According to PBE, AcPt3Al2 (space group P6/mmm, hexagonal) has a total magnetic moment of 0.00 μB per formula unit.
At the PBEsol level, Li5Mg2In2Al (space group R-3m, rhombohedral) shows a total magnetic moment of 0.00 μB per formula unit.
At the r2SCAN level, CsCl-type RhIn (space group Pm-3m) shows a total magnetic moment of 0.00 μB per formula unit.
At the r2SCAN+U level, Co3F8 (space group P-1, triclinic) shows a total magnetic moment of 3.00 μB per formula unit.
At the r2SCAN+U level, BeNiO2 (space group P3m1) shows a total magnetic moment of 0.00 μB per formula unit.
At the r2SCAN level, KLaAl2Si2 (space group P-3m1, trigonal) shows a total magnetic moment of 0.00 μB per formula unit.
According to PBEsol+U, alpha-Sr2CrO4 (space group I4/mmm, tetragonal) (remark: other calculations of this phase find no net moment) has a total magnetic moment of 2.00 μB per formula unit.
At the r2SCAN level, HfTe3O8 (space group Ia-3, cubic) shows a total magnetic moment of 0.00 μB per formula unit.
At the PBE level, Mn3NiAs (space group P4/mmm, tetragonal) (remark: not the ground state) shows a total magnetic moment of 10.75 μB per formula unit.
At the r2SCAN level, TiSe (space group P-6m2, hexagonal) shows a total magnetic moment of 0.00 μB per formula unit.
According to r2SCAN, Li3Ba4AgP2 (space group R3m) has a total magnetic moment of 1.12 μB per formula unit.
At the r2SCAN level, Y2O3 (space group Pmma) shows a total magnetic moment of 0.00 μB per formula unit.
According to r2SCAN, Nb5N6 (space group P63/mcm, hexagonal) has a total magnetic moment of 0.00 μB per formula unit.
At the HSEsol level, Ba3CdS4 (space group I-43m, cubic) shows a total magnetic moment of 0.00 μB per formula unit.
According to r2SCAN, Na2LiNbO4 (space group Pc) has a total magnetic moment of 0.00 μB per formula unit.
At the PBEsol level, Sr2UCoO6 (space group Fm-3m) (remark: doubtful; another spin order may be lower) shows a total magnetic moment of 3.0 μB per formula unit.
According to PBE, EuPdSb (space group Pnma, orthorhombic) has a total magnetic moment of 0.00 μB per formula unit.
According to r2SCAN, Ti5Al2 (space group C2/m, monoclinic) has a total magnetic moment of 0.00 μB per formula unit.
According to TM, MgFe2B2 (space group I4/mmm, tetragonal) (remark: not the ground state) has a total magnetic moment of 2.38 μB per formula unit.
According to r2SCAN, BaMn2Ru4O11 (space group C2/c) has a total magnetic moment of 2.00 μB per formula unit.
According to PBEsol, Gd2Co7-type La2Ni7 has a total magnetic moment of 0.93 μB per formula unit.
According to PBEsol, Ba3LaIr2O9 (space group P63/mmc) has a total magnetic moment of 0.00 μB per formula unit.
According to r2SCAN, Gd2OS2 (space group P21/c) has a total magnetic moment of 0.00 μB per formula unit.
According to r2SCAN+rVV10, BaCaY2F10 (space group I4/mmm) has a total magnetic moment of 0.00 μB per formula unit.
At the r2SCAN level, MnFe3Al (space group P21/c, monoclinic) shows a total magnetic moment of 10.83 μB per formula unit.
At the r2SCAN+rVV10 level, Na2B3O (space group Cmmm) shows a total magnetic moment of 0.00 μB per formula unit.
According to r2SCAN+rVV10, SrSnF4 (space group P4/nmm) has a total magnetic moment of 0.00 μB per formula unit.
At the PBEsol level, LiOsBi2O6 (space group R3, rhombohedral) (remark: doubtful: the smearing may have much effect on the result; other calculations of this phase find no net moment) shows a total magnetic moment of 2.85 μB per formula unit.
According to r2SCAN, LiCa2RuO6 (space group I4/m, tetragonal) (remark: another spin order may be lower) has a total magnetic moment of 1.0 μB per formula unit.
At the LDA level, La2ScV (space group Pmm2, orthorhombic) (remark: another spin order may be lower) shows a total magnetic moment of 1.83 μB per formula unit.
According to PBEsol, hexagonal FeGe (space group P6/mmm, hexagonal) (remark: other calculations of this phase find no net moment) has a total magnetic moment of 1.27 μB per formula unit.
At the WC level, SrCoF6 (space group R-3m, rhombohedral) (remark: other calculations of this phase find no net moment) shows a total magnetic moment of 1.00 μB per formula unit.